DFT results

| Formula | Space group | Case | Method | Seebeck coefficient at room temperature and a carrier concentration of 1e+18 cm⁻³ [μV/K] | Seebeck coefficient at room temperature and a carrier concentration of 1e+19 cm⁻³ [μV/K] | Seebeck coefficient at room temperature and a carrier concentration of 1e+20 cm⁻³ [μV/K] | Seebeck coefficient at room temperature and a carrier concentration of 1e+21 cm⁻³ [μV/K] |
|---|---|---|---|---|---|---|---|
| GaAlSe3 | Cc, monoclinic | mobile holes (h⁺) | r2SCAN + SOC | 591 | 395 | 215 | 76 |